{"compound": "bixbyite scandium(III) oxide", "system": "Cuᵢ migration, 1+ charge state", "method": "CCSD(T) embedded in RPA+", "remark": "this method missed its lab check", "migration energy barrier for 3D percolation [eV]": 0.15}
{"compound": "filled skutterudite YFe₄P₁₂", "method": "r2SCAN meta-GGA", "magnetization M [μ_B/atom]": 0.0}
{"compound": "Au1 Pd1 Zr1", "space_group": "I4mm, tetragonal", "method": "r2SCAN meta-GGA", "spectral width of the hyperbolic regime [eV]": 0.00, "mean imaginary part of the interband dielectric function from 800 to 2500 nm": 9.2}
{"compound": "Ti1 W7", "space_group": "Im3̄m, cubic", "system": "300 K", "method": "r2SCAN meta-GGA", "size of cubic forces relative to harmonic forces in per cent for classical thermal motion": 7, "percentage contribution of four-phonon processes to the scattering of heat-carrying phonons": 5}
{"compound": "Cu3TaSe2S2", "space_group": "Cmm2", "method": "HSE06 hybrid DFT", "high-frequency dielectric constant": 5.61, "index of refraction (n)": 2.37, "linear birefringence": 0.032, "sub-bandgap reflectance": 0.165, "electronic polarizability volume [Å³ per formula unit]": 25.1}
{"compound": "As1 Mg2", "space_group": "I4/mmm, tetragonal", "method": "r2SCAN meta-GGA", "zz component of the As electric-field-gradient tensor in its principal axis system [×10²¹ V/m²]": -2.52, "asymmetry parameter η of the As EFG tensor": 0.00, "unsigned quadrupole coupling constant (QCC) of As [MHz]": 18.9, "highest NQR transition frequency for As [MHz]": 9.46}
{"compound": "rock-salt strontium monoxide", "method": "r2SCAN meta-GGA", "modulus of rigidity [GPa]": 60, "Young's modulus of elasticity [GPa]": 148, "measured": "shear modulus 58.7 GPa (300 K, Hill average of single-crystal elastic constants), Young's modulus 143 GPa (cubic, 293 K, polycrystal average from single-crystal data)"}
{"compound": "Au1 Ba1 Zn2", "space_group": "R3m, rhombohedral", "method": "r2SCAN meta-GGA", "bulk resistivity times mean free path along the axis where the product is largest [×10⁻¹⁶ Ω m²]": 35.8}
{"compound": "(101̄1)-oriented Pt1 Ru5 surface", "space_group": "P6̄2m, hexagonal", "system": "outermost layer half a plane of Ru, subsurface Ru, Ru and Pt", "method": "r2SCAN meta-GGA", "outward shift δz of outer Ru atoms with respect to mid-slab [Å]": -0.19}
{"compound": "Cs1 Eu1 Te2", "space_group": "P6₃/mmc, hexagonal", "system": "-2.4% uniaxial deformation along [0001]", "method": "r2SCAN meta-GGA", "cell volume per atom [Å^3/atom]": 42}
{"compound": "Bi1 Fe2 Ga1 O6", "space_group": "C2/c, monoclinic", "method": "r²SCAN+U", "effective electron mass at 8° to the [101] direction [m₀]": 1.4, "electron m* (∥ b) [m₀]": 2.4, "effective electron mass at 16° to the [101̄] direction [m₀]": 2.9}
{"compound": "Al4 Co1 Ir2 Ni1", "space_group": "P4mm, tetragonal", "method": "r2SCAN meta-GGA", "cell volume per atom [Å^3/atom]": 13}